Computed values

La6SiP2S3 (C2/m), neutral Si-on-P antisite, 36-atom cell by DFT-r2SCAN => mean radial shift ⟨Δr⟩ of the defect's first neighbours (negative if inward) 0.016 Å, maximum host-atom displacement 0.028 Å
Ga2Al4AsSb5 (C2), neutral Sb-on-Al antisite (next to 4 Sb), 36-atom cell by DFT-r2SCAN => mean radial shift ⟨Δr⟩ of the defect's first neighbours (negative if inward) 0.248 Å, maximum host-atom displacement 0.258 Å
MgO2Zn (No. 115), neutral Mg vacancy, simulation box of 32 atoms by DFT-r2SCAN => mean radial shift ⟨Δr⟩ of the defect's first neighbours (negative if inward) 0.340 Å, maximum host-atom displacement 0.384 Å
Au3Ga4IrLa2 (No. 115), neutral Ga vacancy (site 1 of 3), simulation box of 30 atoms by DFT-r2SCAN => mean radial shift ⟨Δr⟩ of the defect's first neighbours (negative if inward) -0.035 Å, maximum host-atom displacement 0.184 Å
Au2PtZn (No. 123), neutral Au vacancy, simulation box of 32 atoms by DFT-r2SCAN => mean radial shift ⟨Δr⟩ of the defect's first neighbours (negative if inward) -0.081 Å, maximum host-atom displacement 0.149 Å